First-principles data

* Nb2GaP (R-3m): r²SCAN density of states within about 0.2 eV of the Fermi level 0.564 states/eV per atom, mean Fermi velocity 4.330 10⁵ m/s, Drude plasma energy (mean over directions) 4.552 eV, Drude plasma energy (in the basal plane) 4.497 eV, Drude plasma energy (along c) 4.660 eV, resistivity times mean free path, ρλ (mean over directions) 11.08 10⁻¹⁶ Ω m²
* AuAgIn (P4/nmm): GGA-PBEsol density of states within about 0.2 eV of the Fermi level 0.334 states/eV per atom, Drude plasma energy (mean over directions) 7.915 eV, Drude plasma energy (in the basal plane) 8.365 eV, Drude plasma energy (along c) 6.925 eV, resistivity times mean free path, ρλ (mean over directions) 9.346 10⁻¹⁶ Ω m², resistivity times mean free path, ρλ (in the basal plane) 8.329 10⁻¹⁶ Ω m²
* UNi5Al2 (I4/mmm): r²SCAN-L density of states within about 0.2 eV of the Fermi level 0.864 states/eV per atom, spin polarisation near the Fermi level 65.88 %, largest spin moment on one atom 1.577 μB
* TaHfMo2P4 (Amm2): r²SCAN density of states within about 0.2 eV of the Fermi level 0.289 states/eV per atom